First-principles data

When CoNiCu (space group Imm2) is calculated with r2SCAN meta-GGA (remark: another spin order may be lower), the magnetic moment is 2.53 μB per formula unit.
We ran revPBE+D3 on Magnéli phase V5O9 (space group P-1) and found that its magnetic moment is 7.0 μB per formula unit.